Task: estimate the r2SCANh result for Ga15O40PbRhSn7 (P1, #1).
Answer: calculated band gap including spin-orbit coupling 2.03 eV, calculated density 6.10 g/cm³ and signed distance to the hull of all other phases (positive above) 101 meV/atom

Task: estimate the HSE06 hybrid DFT result for CSe2Ta2 (R-3m, #166).
Answer: calculated band gap including spin-orbit coupling 0.00 eV

Task: estimate the r2SCAN meta-GGA result for Pd9Te4 (P21/c).
Answer: calculated band gap including spin-orbit coupling 0.00 eV

Q: What does r2SCAN meta-GGA give for Ge3Np (Pm-3m, #221)?
A: The calculated band gap including spin-orbit coupling is 0.00 eV.

Q: What does r2SCAN meta-GGA give for Au4Mg3Zr (P4/mmm, #123)?
A: The calculated band gap including spin-orbit coupling is 0.00 eV.

Q: What does r2SCAN+rVV10 give for In4MgTe8Y3 (R-3m, #166)?
A: The calculated band gap including spin-orbit coupling is 0.00 eV.

Task: estimate the r2SCAN meta-GGA result for Al5CuPtSr (Imm2, #44).
Answer: calculated band gap including spin-orbit coupling 0.00 eV

Q: What does r2SCAN meta-GGA give for AsSb2Sc4Se (P2/m, #10)?
A: The calculated band gap including spin-orbit coupling is 0.00 eV.

Q: What does dielectric-dependent hybrid r2SCAN give for MoS2 (P63/mmc)?
A: The calculated bandgap including spin-orbit coupling is 1.34 eV.

Q: What does r2SCAN+rVV10 give for Cl12Cu5Sb (C2/m, #12)?
A: The calculated band gap including spin-orbit coupling is 0.11 eV.

Task: estimate the r2SCAN+rVV10 result for ordered Ba2.5Sr2.5Bi3 (Amm2, #38).
Answer: calculated band gap including spin-orbit coupling 0.00 eV

Q: What does r2SCAN meta-GGA give for IrO4Pt (Cmmm, #65)?
A: The calculated band gap including spin-orbit coupling is 0.00 eV.

Q: What does r2SCAN meta-GGA give for GeHf2Pt9 (P4/mmm, #123)?
A: The calculated band gap including spin-orbit coupling is 0.00 eV.

Q: What does r2SCAN meta-GGA give for Au4Ba3 (Immm, #71)?
A: The calculated band gap including spin-orbit coupling is 0.00 eV.

Q: What does r2SCAN meta-GGA give for Au4MgSi3Y2 (P-4m2, #115)?
A: The calculated band gap including spin-orbit coupling is 0.00 eV.

Task: estimate the r2SCAN meta-GGA result for Ba2Pt6SbSi (C2/m, #12).
Answer: calculated band gap including spin-orbit coupling 0.00 eV

Q: What does r2SCAN meta-GGA give for Au3MgSc2 (P4/mmm, #123)?
A: The calculated band gap including spin-orbit coupling is 0.00 eV.

Task: estimate the r2SCAN meta-GGA result for AlCaPt2 (Pmmn, #59).
Answer: calculated band gap including spin-orbit coupling 0.00 eV

Task: estimate the r2SCAN meta-GGA result for FeRuIr4 (Cmc21).
Answer: calculated band gap including spin-orbit coupling 0.00 eV

Q: What does r2SCAN meta-GGA give for Ag2AlAu4Sr2 (I4/mmm, #139)?
A: The calculated band gap including spin-orbit coupling is 0.00 eV.

Task: estimate the r2SCAN meta-GGA result for AlAu2Pd4 (P1, #1).
Answer: calculated band gap including spin-orbit coupling 0.00 eV

Task: estimate the r2SCANh result for CaAg8Cd3Zn12Ga8S32 (P1).
Answer: calculated band gap including spin-orbit coupling 2.72 eV, calculated density 4.38 g/cm³ and signed distance to the hull of all other phases (positive above) 20 meV/atom

Q: What does r2SCAN+rVV10 give for YbInI4 (P2/m)?
A: The calculated band gap including spin-orbit coupling is 0.00 eV.

Q: What does r2SCAN meta-GGA give for IrPdAl4 (C2/m)?
A: The calculated band gap including spin-orbit coupling is 0.00 eV.

Task: estimate the HSE06 hybrid DFT result for a random substitutional alloy of CdS1−xTex (x = 0.9) (P63mc, #186).
Answer: calculated band gap including spin-orbit coupling 1.32 eV, calculated Eg bowing factor 1.31 eV and SOC-corrected bandgap bowing parameter 1.40 eV

Task: estimate the HSE06 hybrid DFT result for NiBiSb (Pmn21).
Answer: calculated band gap including spin-orbit coupling 0.00 eV

Task: estimate the r2SCAN meta-GGA result for HfPt5Sc4 (P4/mmm, #123).
Answer: calculated band gap including spin-orbit coupling 0.00 eV

Experiment gives CrTe (P63/mmc) a band gap of 0 eV (B8_1 (NiAs type), metallic, no gap).
Q: What does r2SCAN meta-GGA give for NiAs-type CrTe?
A: The calculated band gap including spin-orbit coupling is 0.00 eV.

Q: What does HSE06 hybrid DFT give for Ag3BaSb2 (C2/m, #12)?
A: The calculated band gap including spin-orbit coupling is 0.00 eV.

Q: What does r2SCAN meta-GGA give for La2NiPt4Sb3 (P-4m2)?
A: The calculated band gap including spin-orbit coupling is 0.00 eV.

Task: estimate the r2SCAN meta-GGA result for Au3CuY4 (Pmm2, #25).
Answer: calculated band gap including spin-orbit coupling 0.00 eV

Q: What does HSE06 hybrid DFT give for a random substitutional alloy of MgxZn1−xSe (x = 0.625) (P63mc, #186)?
A: The calculated band gap including spin-orbit coupling is 3.06 eV and the calculated Eg bowing factor is 0.30 eV.